Simulation summary

When monoclinic Sn2(PO4)2(SO4) (space group Cc, no. 9) is calculated with r²SCAN, the energy above the convex hull is 0.0 meV atom⁻¹, the E_coh per atom is 4.91 eV/atom, the density ρ is 3.68 g/cm^3 and the ΔH_f (incl. SOC) is -1.949 eV/atom. We ran r2SCAN with HSE06 band edges on Pm on Na's site in NaW2O5(AsO4) (space group P212121) (in the growth that favours it most) (remark: further charges may be stable) and found that its formation energy (charge +2, Fermi level at VBM) is -4.35 eV.